Simulation summary

[r2SCAN+rVV10] C6H6BClO2 (space group P21/c): electric field gradient Vzz at B = 3.07 ×10²¹ V/m², electric field gradient asymmetry η at the boron nucleus = 0.44, B quadrupolar coupling constant CQ (absolute value) = 3.02 MHz, highest NQR transition frequency for B = 1.56 MHz, electric field gradient Vzz at Cl = 34.6 ×10²¹ V/m², electric field gradient asymmetry η at the chlorine nucleus = 0.14
[DD-RSH-CAM] alpha-silicon nitride, Znᵢ: trap level Et − Ev (+2/+1) = 3.51 eV, trap depth Ec − Et (+2/+1) = 3.79 eV, trap level Et − Ev (+1/0) = 4.26 eV, trap depth Ec − Et (+1/0) = 3.03 eV